First-principles data

With r2SCAN meta-GGA, we obtain for Nb2Co2InBi (#122) an energy above hull of 58 meV/atom, a cohesive energy of 4.56 eV/atom, a density of 9.70 g/cm³ and a formation energy with spin-orbit coupling of -0.034 eV/atom.

Calculations on Ba5Mg2 (Ibam) with r2SCAN meta-GGA yield an energy above hull of 34 meV/atom, a cohesive energy of 1.95 eV/atom and a density of 3.38 g/cm³.

With r²SCAN+rVV10, we obtain for C18H8S6 (#14) an energy above hull of 227 meV/atom, a cohesive energy of 5.35 eV/atom and a density of 1.75 g/cm³.

Calculations on Cs3PuBr7 (#8) with r²SCAN+rVV10 yield an energy above hull of 73 meV/atom, a cohesive energy of 3.35 eV/atom, a density of 4.42 g/cm³ and a formation energy with spin-orbit coupling of -1.869 eV/atom.

Calculations on RbLiPbO2 (#12) with r²SCAN+rVV10 yield an energy above hull of 26 meV/atom, a cohesive energy of 3.82 eV/atom, a density of 5.76 g/cm³ and a formation energy with spin-orbit coupling of -1.539 eV/atom.

Calculations on Na4CoAuO5 (#63) with r²SCAN+U yield an energy above hull of 12 meV/atom, a density of 4.99 g/cm³ and a formation energy with spin-orbit coupling of -1.361 eV/atom.

With r²SCAN+U+rVV10, we obtain for CdVCl4 (C2/m) an energy above hull of 9 meV/atom and a density of 3.64 g/cm³.

With r2SCAN meta-GGA, we obtain for NdAlGe2O7 (#14) (remark: 4f levels left out) an energy above hull of 0.0 meV/atom and a density of 5.32 g/cm³.

Calculations on CaPH (#11) with r2SCAN meta-GGA yield an energy above hull of 0.0 meV/atom, a cohesive energy of 3.47 eV/atom and a density of 2.25 g/cm³.

Calculations on CaSn2S4 (#40) with r²SCAN+rVV10 yield an energy above hull of 81 meV/atom, a cohesive energy of 4.07 eV/atom, a density of 3.95 g/cm³ and a formation energy with spin-orbit coupling of -0.997 eV/atom.

With r²SCAN+rVV10, we obtain for BiBr2F (#71) an energy above hull of 60 meV/atom, a cohesive energy of 2.97 eV/atom, a density of 5.46 g/cm³ and a formation energy with spin-orbit coupling of -1.261 eV/atom.

With r2SCAN meta-GGA, we obtain for Ca3PuO6 (#148) an energy above hull of 0.0 meV/atom, a cohesive energy of 5.80 eV/atom, a density of 5.09 g/cm³ and a formation energy with spin-orbit coupling of -3.200 eV/atom.